r²SCAN+rVV10 run on BaPd4Bi12 in Im-3 finished: incompressibility = 69 GPa
DFT-PBEsol run on B2AlP2As in I-4m2 finished: incompressibility = 124 GPa
DFT-r2SCAN run on O1 Ru1 Zr6 in P-1 finished: incompressibility = 129 GPa
DFT-r2SCAN run on Ca1 Ge2 Sr2 in P4/mbm finished: incompressibility = 38 GPa
DFT-r2SCAN run on V3Ga in P4/mmm finished: incompressibility = 130 GPa
DFT-PBEsol run on VCo2 in Immm finished: incompressibility = 241 GPa
DFT-r2SCAN run on Ni1 Si2 Sm3 in Pnma finished: incompressibility = 75 GPa
DFT-r2SCAN run on Ba1 Ge1 N2 in Cmce finished: incompressibility = 96 GPa
DFT-r2SCAN run on CsMgScF6 in Imma finished: incompressibility = 50 GPa
r²SCAN+rVV10 run on MnTi2S6 in C2/m finished: incompressibility = 38 GPa
DFT-r2SCAN run on Rh6 Sn1 W1 in P4/mmm finished: incompressibility = 255 GPa
DFT-r2SCAN run on CsCr5S8 in C2/m finished: incompressibility = 64 GPa
DFT-r2SCAN run on Ag1 Ge1 In1 O4 in I-4 finished: incompressibility = 63 GPa
BEEF-vdW run on Hf1 Mo1 S2 Te2 in P-6m2 finished: incompressibility = 23 GPa
DFT-r2SCAN run on La3Cu2In7 in Cmmm finished: incompressibility = 65 GPa
DFT-r2SCAN run on Cu7 Sc6 Zn16 in Fm-3m finished: incompressibility = 108 GPa